Computed values

Task: estimate the DFT-r2SCAN result for VFeRh14 (P4/mmm).
Answer: energy above the ground-state hull 18 meV atom⁻¹, energy of cohesion 5.47 eV/atom, N(E_F) 1.09 per eV per atom, bare linear specific-heat coefficient γ_b 41.1 mJ/(mol K²) and ρ_calc 11.82 g/cm3

Q: What does PBEsol+DMFT give for Ti2CoAl5 (P4/mmm) (at 4.5 GPa)?
A: The electronic specific-heat coefficient γ is 19.360 mJ/(mol K²).

Task: estimate the DFT-r2SCAN result for C2NbSn2V3 (P3m1, #156).
Answer: energy above the ground-state hull 42 meV atom⁻¹, energy of cohesion 5.68 eV/atom, N(E_F) 0.54 per eV per atom, bare linear specific-heat coefficient γ_b 10.16 mJ/(mol K²), ρ_calc 7.47 g/cm3 and E_form (SOC) -0.401 eV/atom

Task: estimate the DFT-r2SCAN result for ordered ScIn0.2Al0.8 (P4/mmm, #123).
Answer: energy above the ground-state hull 20 meV atom⁻¹, energy of cohesion 4.16 eV/atom, N(E_F) 0.39 per eV per atom, bare linear specific-heat coefficient γ_b 1.86 mJ/(mol K²) and ρ_calc 3.76 g/cm3

Q: What does PBEsol+DMFT give for Al3Co2Pt (P4/mmm, #123)?
A: The electronic specific-heat coefficient γ is 5.442 mJ/(mol K²).

Q: What does DFT-r2SCAN give for N2SeTh2 (P-3m1, #164)?
A: The phonon entropy at 50 K is 14.0 J/(mol K), the phonon entropy at 100 K is 46.5 J/(mol K), the phonon entropy at 200 K is 100.5 J/(mol K), the phonon entropy at 298 K is 141.0 J/(mol K), the phonon entropy at 600 K is 221.0 J/(mol K) and the phonon entropy at 1000 K is 283.0 J/(mol K).

Q: What does DFT-r2SCAN give for doubly substituted Cu10Sn3 (Cu → Ni at 8 of 20 Cu sites, Sn → Zn at 2 of 6 Sn sites) (remark: it fails the test of stability)?
A: The volume change on formation from the elements is -7.96 %, the heat of formation is -0.0596 eV/atom and the energy above competing phases is 0.0817 eV/atom.

Q: What does DFT-r2SCAN give for Au9In4 with 4/36 substitution of Au atoms by Cu?
A: The volume change on formation from the elements is -6.53 %, the heat of formation is -0.154 eV/atom and the energy above competing phases is 0.023 eV/atom.

Task: estimate the DFT-r2SCAN result for As4IrRh3Sr2 (P-4m2, #115).
Answer: energy above the ground-state hull 52 meV atom⁻¹, energy of cohesion 4.65 eV/atom, N(E_F) 0.53 per eV per atom, bare linear specific-heat coefficient γ_b 12.6 mJ/(mol K²), ρ_calc 8.67 g/cm3 and E_form (SOC) -0.794 eV/atom

Q: What does r2SCAN+rVV10 give for BaCu2Te2 (Pnma, #62)?
A: The C_V at 50 K is 65.5 J/(mol K), the C_V at 100 K is 102.5 J/(mol K), the C_V at 200 K is 118.5 J/(mol K), the C_V at 298 K is 122.0 J/(mol K), the C_V at 600 K is 124.0 J/(mol K) and the C_V at 1000 K is 124.5 J/(mol K).

Task: estimate the DFT-r2SCAN result for Tl2AcPu3O12 (R-3m).
Answer: C_V at 50 K 121 J/(mol K), C_V at 100 K 211 J/(mol K), C_V at 200 K 320 J/(mol K), C_V at 298 K 373 J/(mol K), C_V at 600 K 425 J/(mol K) and C_V at 1000 K 439 J/(mol K)

Task: estimate the DFT-r2SCAN result for CaRh6Se8 (R-3, #148).
Answer: energy above the ground-state hull 112 meV atom⁻¹, energy of cohesion 4.26 eV/atom, N(E_F) 0.56 per eV per atom, bare linear specific-heat coefficient γ_b 19.8 mJ/(mol K²) and ρ_calc 7.22 g/cm3